Simulation summary

| formula | method | energy per unit area to separate the interface into unrelaxed slabs [J/m2] | interlayer distance [angstrom] | work function Φ of the contact [eV] | vacuum level shift on adding the 2D layer [eV] |
|---|---|---|---|---|---|
| monolayer h-BN on Ni(100) | r2SCAN+rVV10 | 0.680 | 2.623 | 5.090 | -1.550 |